Computed values

| compound | symmetry | system | method | remark | result |
|---|---|---|---|---|---|
| rhombohedral Ca3SiO5 | R3m, no. 160 | - | r²SCAN | - | Froehlich coupling parameter of the electron polaron 2.89; polaron binding energy for electrons 172 meV; electron-polaron mass m_pol 0.96 m_e; Frohlich coupling strength for holes 7.35; mean energy of the longitudinal polar phonons 57 meV |
| MnNiPdO6 | P312, no. 149 | - | MS2 | - | magnetization M 0.33 μB/atom |
| Tb4ZrAl15 | R-3m, no. 166 | - | r²SCAN | - | number of electrons in occupied 5d states per Tb atom 2.8; mean energy of the filled terbium 5d states measured from the Fermi level -2.59 eV; number of electrons in occupied 4d states per Zr atom 3.4; mean energy of the filled zirconium 4d states measured from the Fermi level -2.41 eV; number of electrons in occupied 3p states per Al atom 2.0; mean energy of the filled aluminum 3p states measured from the Fermi level -3.43 eV |
| AgInW2O8 | P2/c, no. 13 | Mg_{In} center | r2SCAN with HSE06 band edges | further charges may be stable | PL band width W(300 K) for electron capture by the 0 state 0.50 eV |
| Na2LaScSeS3 | Pm, no. 6 | +2% biaxial strain in the (010) plane | r²SCAN | - | V/N 24.3 Å3/atom |
| Ag3InF7 | Cm, no. 8 | - | HSE06 | - | electronic contribution to the dielectric constant 6.19; refraction index 2.49; birefringence Δn 1.676; reflectance R (hν < Eg) 0.182; electronic contribution to the polarizability 23.8 Å³ per formula unit |
| LuOI | P4/nmm, no. 129 | - | r2SCAN+rVV10 | - | number of electrons in occupied 5d states per Lu atom 1.4; centre of gravity of the occupied Lu 5d states with respect to the top of the valence band -3.47 eV; number of electrons in occupied 4f states per Lu atom 14; centre of gravity of the occupied Lu 4f states with respect to the top of the valence band -3.30 eV; number of electrons in occupied 2p states per O atom 4.9; centre of gravity of the occupied O 2p states with respect to the top of the valence band -3.33 eV |
| Zn4V2O9 | P21 | - | r²SCAN | - | crystal density 4.67 g/cm^3; decomposition energy (negative if stable) 8 meV atom⁻¹; cohesive energy (E_coh) 4.79 eV per atom |
| Fe5Rh | Cmmm, no. 65 | - | r²SCAN | - | elastic tensor component C11 303 GPa; elastic tensor component C12 106 GPa; elastic tensor component C13 157 GPa; elastic tensor component C22 318 GPa; elastic tensor component C23 155 GPa; elastic tensor component C33 265 GPa |
| P42/mnm TaO2(110) on I4/mmm Sr3Ti2O7(001) | - | - | r2SCAN+rVV10 | - | closest atomic contact across the interface 1.83 Å; interfacial dipole shift 2.19 eV |
| SiGeC4N8 | P-43m, no. 215 | - | r²SCAN | doubtful: two programs disagree under PBEsol | heat of formation -0.04 eV per atom |
| HfTe | P4/nmm, no. 129 | - | r2SCAN+D4 | - | exfoliation energy 23.7 meV Å⁻²; exfoliation energy without dispersion correction 10.7 meV Å⁻² |
| Hf3Cu4Ge2 | P-62m | - | r²SCAN | metallic, and in good metals electrons carry most of the heat | κel at 300 K from the Wiedemann–Franz relation 12 W/m·K; bulk/shear modulus ratio 1.89; P-wave velocity VP 4.85 km s⁻¹; shear wave velocity 2.70 km s⁻¹; mean sound velocity vm 3.01 km s⁻¹; Debye characteristic temperature 360 K; amorphous limit of the lattice thermal conductivity 0.92 W/m·K |
| Li2Sm2Ge3 | Cmcm, no. 63 | - | r²SCAN | - | temperature coefficient of resistance (TCR) at 300 K 0.36 % per K; ρ(77 K) 12 μΩ·cm; electrical resistivity ρ at 300 K of a 8 nm wire oriented along the most favourable of the three axes 88 μΩ·cm; current-weighted average electron MFP ⟨ℓ⟩ at 300 K 8.9 nm; τ_Drude (300 K) 17 fs; κel at 300 K from the Wiedemann–Franz relation 11 W/m·K |
| KAg3ZrSe4 | P-43m, no. 215 | +0.8% uniaxial strain along [110] | PET-OMat-S (machine-learned potential) | without LO-TO splitting | highest Γ-point phonon frequency 273 1/cm |
| Sr3Ca12Mg | P4/mmm, no. 123 | - | r²SCAN | - | density of states at the Fermi level 1.24 per eV per atom |
| BaTeSe | C2, no. 5 | - | r2SCAN+rVV10 | - | number of electrons in occupied 4p states per Se atom 4.9; centre of gravity of the occupied Se 4p states with respect to the top of the valence band -1.98 eV |
| C10H13BiCl2O2 | P-1, no. 2 | - | HSE06 | - | calculated electronic band gap 4.37 eV |
| Ge2TeI2 | R-3m, no. 166 | - | r2SCAN+rVV10 | - | energy separation between the two highest valence bands 1.00 eV |
| CaVO3 | C2/m, no. 12 | - | r²SCAN | - | magnetization M 0.20 μB/atom |
| MnPtCuGa | F-43m, no. 216 | - | r²SCAN | - | average net Bader charge per Mn atom 0.77 e; average net Bader charge per Pt atom -1.19 e; average net Bader charge per Cu atom 0.04 e; average net Bader charge per Ga atom 0.37 e |
| Rh2ZnIn | P4/mmm, no. 123 | -2% biaxial strain in the (110) plane | PBEsol+DMFT | - | highest long-lived on-site d-electron moment in the paramagnetic (PM) phase 0.038 μB; largest unscreened (instantaneous) d-shell local moment 1.103 μB; mass enhancement factor 1.136 |
| Sc3Zr2B8Bi2 | P-6m2 | - | r²SCAN | - | heat of formation -0.82 eV per atom |
| TaW3S2Se6 | Pmm2 | neutral W-on-S antisite, 24-atom cell | r2SCAN+rVV10 | - | mean outward displacement of first-shell atoms from the defect site 0.017 Å; maximum atomic displacement in the host lattice 0.191 Å |